At the r2SCAN level, zincite (zinc oxide) (+3% shear strain between [0001] and [11-20]) shows an elastic strain energy of 1.299 meV/atom and a shear stress component of 1.149 GPa.

At the PBE0 level, a F–In defect pair (FO–InHf) in monoclinic hafnium oxide [#14] shows a (+/0) charge transition level above the VBM of 0.71 eV and a (0/2-) charge transition level above the VBM of 5.63 eV.